First-principles data

r²SCAN gives inverse perovskite Sr₃SbN a cell volume V (Z = 1) of 139.4 Å³.

HSE06 gives rubidium silanide [P2₁/m, no. 11] a unit cell volume (10 atoms) of 188.0 Å³.

r²SCAN predicts that NiO [Fm-3m] (remark: not the ground state) has a unit cell volume of 73.51 Å³ and a number of atoms in the cell of 8.

r²SCANh gives Zn15PbSi16As16P16 [C2] a volume of the unit cell of 2611 Å³, a number of atoms in the cell of 128 and a volume per atom of 20.40 Å³.

SevenNet-l3i5 (machine-learned potential) predicts that In₂Ti [P4/mmm, no. 123] has a cell volume of 73.66 Å³ and a number of formula units Z of 1.

r²SCAN gives Fr3PuF7 [Cm] a conventional cell volume of 543.8 Å³ and a number of atoms in the cell of 22.

r²SCAN+rVV10 gives AuCuCs₂Cl₆ [I4/mmm, no. 139] a unit cell volume of 539.4 Å³ and a number of formula units Z of 2.

PBEsol gives Ga₂In₂SbAs₃ [Cm, no. 8] a unit cell volume of 428.2 Å³, a number of formula units Z of 2 and a volume per atom of 26.76 Å³.